Calculated properties

r2SCAN predicts that wurtzite ZnS in P63mc (temperature: 900, doping: 20) has a conductivity effective mass at an electron concentration of 10²⁰ cm⁻³ and 900 K of 0.27 mₑ, a Fermi surface complexity factor at 900 K for an electron concentration of 10²⁰ cm⁻³ of 0.8, a peak thermoelectric power factor (PF) for electrons along the most favorable axis at 900 K with a constant relaxation time of 10 fs of 9.8 μW/(cm K²), a p-type conductivity mass at 900 K and a doping level of 10²⁰ cm⁻³ of 1.18 mₑ, a p-type Fermi surface complexity factor N_v*K* at 10²⁰ cm⁻³ and 900 K of 2.5 and a maximum p-type power factor along the best axis at 900 K (τ = 10 fs) of 61.9 μW/(cm K²).